Computed values

r2SCAN, for the best-conducting or the mean polarisation gives Zr₂InC MAX phase (space group P6₃/mmc, No. 194) a lowest plasmon excitation energy (polarization-averaged or polarized along the best-conducting direction) of 15.54 eV.